Calculated properties

BiNbO4 (space group Cmc2_1, No. 36); SCAN; unit cell volume (24 atoms) 342.7 Å³
VRuGa (space group P63/mmc); rMS-RPBEl; unit cell volume (6 atoms) 81.92 Å³